First-principles data

DFT (PBEsol) gives ScCl3 [R-3] a unit cell volume (hexagonal axes) of 662.2 Å³ and a number of formula units Z of 6.
r2SCAN+rVV10 gives LaLuTe<sub>6</sub> [Amm2] a unit cell volume (Z = 2) of 491.4 Å³.